crystal, symmetry, system, functional, result
In2Ga3P3S3, Pmm2, at 300 K, DFT (r2SCAN), third- to second-order force ratio F3/F2 in percent at classical thermal displacements 17; percent of heat-carrying phonon scattering due to four-phonon processes 26; percent of lattice heat conduction due to interband phonon tunneling 1
BiCuO3, P21/c, at 300 K, DFT (r2SCAN), third- to second-order force ratio F3/F2 in percent at classical thermal displacements 15; percent of heat-carrying phonon scattering due to four-phonon processes 8; percent of lattice heat conduction due to interband phonon tunneling 7
Ba5B3O9F, Pnma, at 300 K, DFT (r2SCAN), third- to second-order force ratio F3/F2 in percent at classical thermal displacements 15; percent of heat-carrying phonon scattering due to four-phonon processes 13; percent of lattice heat conduction due to interband phonon tunneling 40
rock-salt CaTe, Fm-3m, at 600 K, r²SCAN+rVV10, third- to second-order force ratio F3/F2 in percent at classical thermal displacements 26; percent of heat-carrying phonon scattering due to four-phonon processes 22; percent of lattice heat conduction due to interband phonon tunneling 1
Mg2Si5N8, Cc, at 600 K, DFT (r2SCAN), third- to second-order force ratio F3/F2 in percent at classical thermal displacements 16; percent of heat-carrying phonon scattering due to four-phonon processes 14; percent of lattice heat conduction due to interband phonon tunneling 26
PdSiSeS2, C2/m, at 600 K, r²SCAN+rVV10, third- to second-order force ratio F3/F2 in percent at classical thermal displacements 24; percent of heat-carrying phonon scattering due to four-phonon processes 18; percent of lattice heat conduction due to interband phonon tunneling 2
tri-α-PbO2-type Ta2ZnO6, -, at 600 K, DFT (r2SCAN), third- to second-order force ratio F3/F2 in percent at classical thermal displacements 20; percent of heat-carrying phonon scattering due to four-phonon processes 16; percent of lattice heat conduction due to interband phonon tunneling 43
TiZnY2O6, R3, at 300 K, DFT (r2SCAN), third- to second-order force ratio F3/F2 in percent at classical thermal displacements 16; percent of heat-carrying phonon scattering due to four-phonon processes 7; percent of lattice heat conduction due to interband phonon tunneling 9
Pd3TlO4, Fm-3m, at 300 K, DFT (r2SCAN), third- to second-order force ratio F3/F2 in percent at classical thermal displacements 14; percent of heat-carrying phonon scattering due to four-phonon processes 14; percent of lattice heat conduction due to interband phonon tunneling 2
MgOHF, Pnma, at 300 K, DFT (r2SCAN), third- to second-order force ratio F3/F2 in percent at classical thermal displacements 19
orthorhombic La(CO3)(OH), P2_12_12_1, at 300 K, DFT (r2SCAN), third- to second-order force ratio F3/F2 in percent at classical thermal displacements 14
α-W2YKO8, -, at 600 K, DFT (r2SCAN), third- to second-order force ratio F3/F2 in percent at classical thermal displacements 20; percent of heat-carrying phonon scattering due to four-phonon processes 17; percent of lattice heat conduction due to interband phonon tunneling 33
GaScO3, R-3, at 300 K, DFT (r2SCAN), third- to second-order force ratio F3/F2 in percent at classical thermal displacements 14; percent of heat-carrying phonon scattering due to four-phonon processes 4; percent of lattice heat conduction due to interband phonon tunneling 5
L12 Mn3Ge, Pm-3m, at 600 K, DFT (r2SCAN), third- to second-order force ratio F3/F2 in percent at classical thermal displacements 23; percent of heat-carrying phonon scattering due to four-phonon processes 20; percent of lattice heat conduction due to interband phonon tunneling 4
Ca2SrP2, P-3m1, at 600 K, r²SCAN+rVV10, third- to second-order force ratio F3/F2 in percent at classical thermal displacements 25; percent of heat-carrying phonon scattering due to four-phonon processes 12; percent of lattice heat conduction due to interband phonon tunneling 8
V3B4, Immm, at 300 K, DFT (r2SCAN), third- to second-order force ratio F3/F2 in percent at classical thermal displacements 11; percent of heat-carrying phonon scattering due to four-phonon processes 1; percent of lattice heat conduction due to interband phonon tunneling 0.00
Cu3BiS4, I-42m, at 300 K, DFT (r2SCAN), third- to second-order force ratio F3/F2 in percent at classical thermal displacements 27; percent of heat-carrying phonon scattering due to four-phonon processes 12; percent of lattice heat conduction due to interband phonon tunneling 5
ordered BaZr0.5Ti0.5N2, P4mm, at 600 K, DFT (r2SCAN), third- to second-order force ratio F3/F2 in percent at classical thermal displacements 19; percent of heat-carrying phonon scattering due to four-phonon processes 13; percent of lattice heat conduction due to interband phonon tunneling 10
Zr3Lu4O12, P1, at 300 K, DFT (r2SCAN), third- to second-order force ratio F3/F2 in percent at classical thermal displacements 14; percent of heat-carrying phonon scattering due to four-phonon processes 11; percent of lattice heat conduction due to interband phonon tunneling 17
VMg4O5, I4/m, at 600 K, r²SCAN+U, third- to second-order force ratio F3/F2 in percent at classical thermal displacements 18; percent of heat-carrying phonon scattering due to four-phonon processes 12; percent of lattice heat conduction due to interband phonon tunneling 6
SnMgAg2Te4, I-4, at 300 K, r²SCAN+rVV10, third- to second-order force ratio F3/F2 in percent at classical thermal displacements 23; percent of heat-carrying phonon scattering due to four-phonon processes 32; percent of lattice heat conduction due to interband phonon tunneling 7
inverse spinel SnZn2O4, Imma, at 300 K, DFT (r2SCAN), third- to second-order force ratio F3/F2 in percent at classical thermal displacements 16; percent of heat-carrying phonon scattering due to four-phonon processes 7; percent of lattice heat conduction due to interband phonon tunneling 3
DySBr, Pmmn, at 600 K, r²SCAN+rVV10, third- to second-order force ratio F3/F2 in percent at classical thermal displacements 27; percent of heat-carrying phonon scattering due to four-phonon processes 33; percent of lattice heat conduction due to interband phonon tunneling 6
SmPS, Pnma, at 300 K, DFT (r2SCAN), third- to second-order force ratio F3/F2 in percent at classical thermal displacements 17; percent of heat-carrying phonon scattering due to four-phonon processes 4; percent of lattice heat conduction due to interband phonon tunneling 3
Ba3Fe3TaSi2O14, P321, at 300 K, r²SCAN+U, third- to second-order force ratio F3/F2 in percent at classical thermal displacements 16; percent of heat-carrying phonon scattering due to four-phonon processes 9; percent of lattice heat conduction due to interband phonon tunneling 21
SrBa2B6O12, R-3c, at 300 K, DFT (r2SCAN), third- to second-order force ratio F3/F2 in percent at classical thermal displacements 13
fluorite CaF2, -, at 600 K, DFT (r2SCAN), third- to second-order force ratio F3/F2 in percent at classical thermal displacements 28; percent of heat-carrying phonon scattering due to four-phonon processes 21; percent of lattice heat conduction due to interband phonon tunneling 11
Na3MgCO7P, P2_1/m, at 300 K, DFT (r2SCAN), third- to second-order force ratio F3/F2 in percent at classical thermal displacements 14
CeAgGe, P63mc, at 600 K, DFT (r2SCAN), third- to second-order force ratio F3/F2 in percent at classical thermal displacements 26; percent of heat-carrying phonon scattering due to four-phonon processes 17; percent of lattice heat conduction due to interband phonon tunneling 8
MnRhSe2, Pmm2, at 300 K, r²SCAN+rVV10, third- to second-order force ratio F3/F2 in percent at classical thermal displacements 25; percent of heat-carrying phonon scattering due to four-phonon processes 11; percent of lattice heat conduction due to interband phonon tunneling 3
FeMnSbO6, P4_2nm, at 300 K, r²SCAN+U, third- to second-order force ratio F3/F2 in percent at classical thermal displacements 13; percent of heat-carrying phonon scattering due to four-phonon processes 3; percent of lattice heat conduction due to interband phonon tunneling 2
HfBa2Te2S2, I4/mmm, at 300 K, r²SCAN+rVV10, third- to second-order force ratio F3/F2 in percent at classical thermal displacements 18; percent of heat-carrying phonon scattering due to four-phonon processes 11; percent of lattice heat conduction due to interband phonon tunneling 5